First-principles data

r2SCAN meta-GGA gives ZnCo2InSe4 (#111) a unit-cell volume of 186.7 Å³ and a number of formula units Z of 1.